Computed values

- GdTiO3Cl [C2/m]: r²SCAN mean spins with what they induce (Gd) 7 μB
- Hf2MoFe5B2 [P4/mbm, #127]: r²SCAN density 10.8 g/cm³
- Mg2CrBi [I4/mmm, #139]: r2SCAN+rVV10 largest atomic moment 4.19 μB, magnetisation 0.60 T, size of the spin polarisation at Fermi level 1 %
- ζ-Cu10Sn3 [P6_3/m, #176]: r²SCAN states at Fermi level with spin-orbit coupling 0.22 per eV per atom
- ScPd6Si4 [P-6m2, #187]: r²SCAN unscreened plasma energy of free electrons 2.96 eV, least unscreened plasma energy over polarisations 2.79 eV, lowest plasmon 18.29 eV, sunlight absorbed by an opaque piece 47 %, daylight through a 10 nm film 27 %, width of hyperbolic range 0.00 eV
- InAsSe [Pbam, #55]: r²SCAN electronic permittivity by r2SCAN 8.17
- CoPd2Se6 [C2/m, #12]: r2SCAN+rVV10 electrons per atom (filled shells, Co 3d) 7.7, band centre from the Fermi level (filled shells, Co 3d) -1.63 eV, electrons per atom (filled shells, Pd 4d) 8.7, band centre from the Fermi level (filled shells, Pd 4d) -3.96 eV, electrons per atom (filled shells, Se 4p) 4.3, band centre from the Fermi level (filled shells, Se 4p) -3.26 eV
- Ba2YGaS5 [Cmc2_1, #36]: r2SCAN+rVV10 and r2SCAN (remark: signs depend on the cell's orientation) piezoelectric stress coefficient (e15) 0.05 C/m², piezoelectric stress coefficient (e24) 0.04 C/m², piezoelectric stress coefficient (e31) 0.01 C/m², piezoelectric stress coefficient (e32) 0.29 C/m², piezoelectric stress coefficient (e33) -0.12 C/m²
- BaAl4 [I4/mmm, #139]: r²SCAN colour CIELAB (L*) 83, colour CIELAB (a*) 0.00, colour CIELAB (b*) -3, colour CIELAB (C*) 3
- Ba3SrCa2Te6 [C2/m, #12], for T = 300 K: r2SCAN+rVV10 median free path (heat carriers) 31 nm, median speed (heat carriers) 1.6 km/s, median lifetime (heat carriers) 17 ps
- Zn2GaTaN4 [Pmn2_1, #31]: r²SCAN electron Frohlich coupling 0.816, electron polaron binding 64 meV, electron polaron mass 0.69 m_e, mean longitudinal polar phonon 78 meV
- Nb3B2 [P4/mbm, #127]: PBEsol density of states within about 0.4 eV of the Fermi level 0.325 states/eV per atom
- NaBi5Ta4O18 [Cm, #8]: r²SCAN field gradient Vzz (Na) -0.47 ×10²¹ V/m², field gradient's asymmetry (Na) 0.18, quadrupole coupling size (Na) 1.18 MHz, highest NQR line (Na) 0.595 MHz
- cinnabar-type HgSe: r2SCAN and r2SCAN+rVV10 highest polar longitudinal frequency 231 cm-1 [lab value: HgSe (zinc blende, F-43m): zone-centre LO phonon 174 cm⁻¹ (298 K, resonance Raman scattering)]
- MnPbSeTe [Pmn21]: r2SCAN+rVV10 (remark: not the ground state) lowest optical phonon at the zone centre (negative if imaginary) 26.20 cm⁻¹
- Li2AuNpO6 [C2/m]: r²SCAN mean electron mass 4.30 electron masses